First-principles data

C5SbTi6 (#160) was studied in r2SCAN, where its unit-cell volume (hexagonal axes) equals 419.4 Å³ and its number of atoms in the cell equals 36.
NbTa4V2 (#65) was studied in r2SCAN, where its unit cell volume equals 236.4 Å³ and its number of formula units Z equals 2.
MoS2Se4Ta2 (#156) was studied in r2SCAN+rVV10, where its conventional cell volume equals 193.3 Å³ and its number of atoms in the cell equals 9.
Within r2SCAN, Hf6Ni2S (#12) is found to have a cell volume of 336.6 Å³, a number of formula units Z of 2 and a volume per atom of 18.70 Å³.
Within MACE-MPA-0 (machine-learned potential), CHf4N5Zr2 (#8) is found to have a volume of the unit cell (24 atoms) of 286.4 Å³.
tetragonal chromium monoboride was studied in BEEF-vdW, where its unit-cell volume equals 133.5 Å³ and its number of atoms in the cell equals 16.
Cs2LiFe(CN)6 (Fm-3m) was studied in r2SCAN+rVV10, where its volume of the unit cell (Z = 4) equals 1139 Å³.
Within vdW-DF2, Nb2NiV3 (#166) is found to have a conventional cell volume (hexagonal axes) of 277.9 Å³ and a number of formula units Z of 3.
NiAs-type titanium monotelluride (#194) was studied in PBE, where its unit cell volume (Z = 2) equals 85.89 Å³ and its volume per atom equals 21.47 Å³.
Within MACE-MPA-0 (machine-learned potential), AgIn3 (#139) is found to have a cell volume (Z = 2) of 194.8 Å³.
LaCo2Cu (R-3m) was studied in r2SCAN, where its volume of the unit cell (hexagonal axes, Z = 3) equals 219.5 Å³.
C22H18CuN2O18Yb2 (#2) was studied in r2SCAN+rVV10, where its unit cell volume equals 625.0 Å³, its number of formula units Z equals 1 and its volume per atom equals 9.920 Å³.
Al3GaInN7Y2 (#8) was studied in PBEsol, where its volume of the conventional unit cell equals 366.5 Å³, its number of formula units Z equals 2 and its volume per atom equals 13.09 Å³.
Within r2SCAN, RbScSeTe (#1) is found to have a cell volume V of 371.5 Å³ and a number of atoms in the cell of 12.
Cu2IrNi2 (#166) was studied in PET-OMat-S (machine-learned potential), where its volume of the conventional unit cell (hexagonal axes) equals 182.7 Å³ and its number of formula units Z equals 3.
Within PBE, LuNi2Si2 (I4/mmm) is found to have a unit cell volume of 146.1 Å³, a number of atoms in the cell of 10 and a volume per atom of 14.61 Å³.